Computed values

compound	symmetry	system	method	remark	result
KAc(NH₂)₄	C2/c, No. 15	-	r2SCAN meta-GGA	-	energy above hull 0.0 meV/atom; cohesive energy 3.59 eV/atom; density 3.05 g/cm³; formation energy with spin-orbit coupling -0.570 eV/atom
ScAg₈ intermetallic	I4/mmm, No. 139	-	r2SCAN meta-GGA	-	interband ε2 (0.5 eV) 112; interband ε2 (0.75 eV) 52; interband ε2 (1 eV) 35; interband ε2 (1.25 eV) 21; interband ε2 (1.5 eV) 15; interband ε2 (2 eV) 8.3
CdZr4(PO4)6	R-3	holes	r2SCAN with spin–orbit coupling	-	Seebeck coefficient at 900 K (doping 1e+18 per cm³) 762 μV/K; Seebeck coefficient at 900 K (doping 1e+19 per cm³) 564 μV/K; Seebeck coefficient at 900 K (doping 1e+20 per cm³) 366 μV/K; Seebeck coefficient at 900 K (doping 1e+21 per cm³) 172 μV/K
SrMg₂Bi₂ intermetallic	C2/m, No. 12	-	r2SCAN+rVV10	-	mean Bader basin volume (Sr) 23.2 Å³; mean Bader basin volume (Mg) 8.0 Å³; mean Bader basin volume (Bi) 59.0 Å³
cobalt zinc arsenide CoZnAs	P4/nmm, No. 129	-	r2SCAN meta-GGA	-	shear modulus 65.2 GPa; Young's modulus 166 GPa; Poisson ratio 0.27; density 7.81 g/cm³; hydrostatic bulk modulus 120 GPa; universal anisotropy index 0.11
RhPtIn₄ intermetallic	P4/mmm, No. 123	(100) face, terminated by half a layer of RhIn₂ over PtIn₂	r2SCAN meta-GGA	-	outer atoms move out from slab middle (Rh) -0.12 Å; outer atoms move out from slab middle (In) -0.06 Å
Ti₃Ni₂Cu₃ intermetallic	P6̄2m, No. 189	-	r2SCAN meta-GGA	-	absorption of a small sphere in water (400 to 700 nm) 12 μm²/μm³; absorption of a small sphere in water (700 to 1350 nm) 4.4 μm²/μm³
4H-carborundum	-	complex of interstitial F and a Be atom occupying a Si lattice site	HSE06 hybrid DFT	Be_Si–F_i can rearrange into a lower defect	binding energy (positive if they attract) (Fermi level at mid-gap) 1.60 eV; binding energy (positive if they attract) (Fermi level at the conduction band's bottom) -0.90 eV; binding energy (positive if they attract) (between neutral defects) 4.26 eV
Sc₂MgCu intermetallic	P4/mmm, No. 123	-	r2SCAN meta-GGA	-	reflectance (450 nm) 46 %; reflectance (550 nm) 59 %; reflectance (633 nm) 59 %; reflectance (650 nm) 59 %
strontium molybdenum fluoride SrMoF₇	P2₁, No. 4	-	r2SCAN+U and HSE06	signs depend on the cell's orientation	piezoelectric stress coefficient (e34) 0.08 C/m²; piezoelectric stress coefficient (e36) -0.06 C/m²
MgSc₈SiS₁₀	P1̄, No. 2	-	r2SCAN meta-GGA	-	net moment 0.0 μB/atom
zinc manganese sulfide ZnMnS₂	I4̄2d, No. 122	-	HSE06 hybrid DFT	-	net moment 0.0 μB/atom
MoRu₃ intermetallic	P6̄m2, No. 187	-	r2SCAN meta-GGA	-	unscreened plasma energy of free electrons 7.11 eV; least unscreened plasma energy over polarisations 6.50 eV; lowest plasmon 10.95 eV; plasmonic quality −ε1/ε2 at 633 nm 0.11; sunlight absorbed by an opaque piece 28 %; daylight through a 10 nm film 7 %
MnNi₄Ir intermetallic	Cmmm, No. 65	-	r2SCAN with spin–orbit coupling	-	spin magnetisation 1.10 T
anti-Ruddlesden-Popper Ca₄Sb₂O	I4/mmm, No. 139	-	r2SCAN+rVV10 with HSE06 band edges	-	p type limit above valence band -0.73 eV; n type limit below conduction band -0.59 eV
Hf₂TiS₄Se₂	Cm, No. 8	-	SevenNet-0+D3(BJ) (machine-learned potential)	-	shear modulus (Hill average) 25.12 GPa; Young's modulus (Hill average) 63.23 GPa; Poisson's ratio (Hill average) 0.259